Calculations on TiAl3-type Pd₃Tl with PBE yield a unit cell volume (8 atoms) of 135.8 Å³. Calculations on Al₃BP₄ [P4̄3m, cubic] with PBE yield a unit cell volume (8 atoms) of 146.8 Å³ and a volume per atom of 18.35 Å³. Calculations on Tl₂Li₄ICl₅ [I4̄2m, tetragonal] with HISS yield a unit cell volume (24 atoms) of 601.7 Å³ and a volume per atom of 25.07 Å³. Calculations on HgZnS2 [Pmc21] with PBEsol yield a unit cell volume (8 atoms) of 176.3 Å³. Calculations on ZnTe [F-43m] with PBE yield a unit cell volume (Z = 4) of 236.3 Å³ and a volume per atom of 29.54 Å³. Calculations on ZnMg₅O₆ [P3̄m1, trigonal] with PBEsol yield a unit cell volume (12 atoms) of 113.0 Å³. Calculations on PdAu [Fd-3m] with EAM (force field) yield a unit cell volume (32 atoms) of 507.0 Å³. With PBEsol, we obtain for cadmoselite (cadmium(II) selenide) a unit cell volume (4 atoms) of 112.6 Å³.